Computed values

Within r2SCAN+rVV10, Li8BaAu (P-3m1, #164) is found to have a total magnetic moment of 0.6 μB/formula unit.

Within r2SCAN, Fe7Co (Fm-3m, #225) (remark: another spin order may be lower) is found to have a net moment per formula unit of 21.33 μB.

Within r2SCAN, Mg5Zn3O8 (I4/mmm, #139) is found to have a net moment per formula unit of 0.00 μB.

Ho2Rh6B (Fm-3m, #225) was studied in r2SCAN (remark: 4f moments left out), where its magnetic moment equals 0.00 μB/formula unit.

Within r2SCAN+rVV10, Ag5CdCl12 (P-1, #2) is found to have a net moment of 0.00 μB/formula unit.

Zn6As2Se3 (I-4m2, #119) was studied in r2SCAN+rVV10, where its total spin moment equals 0.00 μB per formula unit.

Within SCAN+rVV10, Tl2VClF5 (I4mm, #107) (remark: another spin order may be lower) is found to have a total spin moment of 1.00 μB/formula unit.

Within HSE06, Nd2FeAlO6 (P21/c, #14) (remark: 4f moments left out) is found to have a total magnetic moment of 0.00 μB/formula unit.

LaRuSi (P4/nmm) was studied in r2SCAN+rVV10, where its magnetic moment equals 0.00 μB/formula unit.

CsIrO4 (I41/a, #88) was studied in r2SCAN, where its total spin moment equals 0.00 μB/formula unit.

Within r2SCAN+rVV10, KMgBO3 (P213) is found to have a magnetic moment of 0.00 μB/formula unit.

Within r2SCAN, MgHfH4 (R-3m, #166) is found to have a net magnetic moment of 0.00 μB/formula unit.

Co3Pt2Ni3 (R3m, #160) was studied in PBEsol (remark: another spin order may be lower), where its total spin moment equals 7.46 μB per formula unit.

Within r2SCAN+rVV10, HgZn4Te3Se2 (P1, #1) is found to have a total magnetic moment of 0.00 μB/formula unit.

HfMoVS6 (P312, #149) was studied in vdW-DF-C09, where its total spin moment per formula unit equals 0.00 μB.

Within r2SCAN0, LuYCl6 (C2, #5) is found to have a net magnetic moment of 0.00 μB per formula unit.